Simulation summary

* triclinic C₁₀H₁₀Br₂HgN₆O₂ [P1̄]: r2SCAN+rVV10 cell volume V 351.2 Å³, number of atoms in the cell 31